Computed values

CuIrTi4 (P4/mmm, tetragonal) was studied in r²SCAN, where its bulk modulus equals 158 GPa.
Within r²SCAN, RuTa2V3 (R-3m, rhombohedral) is found to have a bulk modulus of 236 GPa.
BaNiSe2 (P4/nmm) was studied in r²SCAN, where its bulk modulus equals 44 GPa.
Within r²SCAN, CsNaZn3O4 (Cm) is found to have a bulk modulus of 89 GPa.